TiCo3 (I4/mmm), (100) surface, 3.6 Å film by PBEsol+DMFT -> electronic specific heat coefficient Cel/T 51.12 mJ/(mol K²)
Sr2CuAs2 (C2/m) by r²SCAN+rVV10 -> hull distance 62 meV/atom, cohesive energy per atom 3.85 eV atom⁻¹, N(EF) 0.04 per eV per atom, bare electronic specific heat coefficient γ 0.45 mJ/(mol K²), theoretical density 5.24 g/cm^3
TiZrCa₂Si₂O₁₀ (No. 2) by r²SCAN -> vibrational entropy at 50 K 13 J/(mol K), vibrational entropy at 100 K 58 J/(mol K), vibrational entropy at 200 K 168 J/(mol K), vibrational entropy at 298 K 267 J/(mol K), vibrational entropy at 600 K 494 J/(mol K), vibrational entropy at 1000 K 685 J/(mol K)
CrPdAu6 (P4/mmm) by r²SCAN -> hull distance 14 meV/atom, cohesive energy per atom 3.59 eV atom⁻¹, N(EF) 0.33 per eV per atom, bare electronic specific heat coefficient γ 6.16 mJ/(mol K²), theoretical density 16.4 g/cm^3, formation energy per atom including spin-orbit coupling -0.086 eV atom⁻¹